TaN2 (#14) by r2SCAN → conventional cell volume (Z = 4) 120.7 Å³
HfPt3Ag2 (#99) by r2SCAN → conventional cell volume (12 atoms) 197.6 Å³
CdGa2O4 (#111) by mBEEF → conventional cell volume (Z = 1) 101.4 Å³
NiPS3 (#12) by r²SCAN+rVV10 → conventional cell volume 370.2 Å³, number of atoms in the cell 20
Sn4SSeTe2 (#12) by AM05 → conventional cell volume 456.4 Å³, number of formula units Z 2
YTaO4 (#119) by MACE-MPA-0+D3(BJ) (machine-learned potential) → conventional cell volume (Z = 2) 179.6 Å³
VSn2Se6 (#164) by LDA → conventional cell volume (Z = 1) 204.4 Å³
Au2Cu3NiGa2 (#38) by PBEsol → conventional cell volume 216.3 Å³, number of formula units Z 2
SiS2 (#15) by r²SCAN+rVV10 → conventional cell volume 556.8 Å³, number of formula units Z 8
Zn15SnP8N24 (#1) by r²SCANh → conventional cell volume (48 atoms) 510.2 Å³, volume per atom 10.63 Å³
KLiZnO2 (C2/m) by r2SCAN → conventional cell volume 254.2 Å³, number of atoms in the cell 20
BaPtSi3 (#107) by LAK → conventional cell volume (Z = 2) 200.4 Å³
CoNiAl2 (#123) by MACE-MPA-0 (machine-learned potential) → conventional cell volume 47.21 Å³, number of formula units Z 1
Ni3VO5 (#10) by r²SCAN+U → conventional cell volume 716.4 Å³, number of atoms in the cell 72, volume per atom 9.950 Å³
U2Fe2Sn (P4/mbm) by PBEsol → conventional cell volume 170.6 Å³, number of atoms in the cell 10
LiGaO2 (#122) by HSE06 → conventional cell volume 172.4 Å³, number of formula units Z 4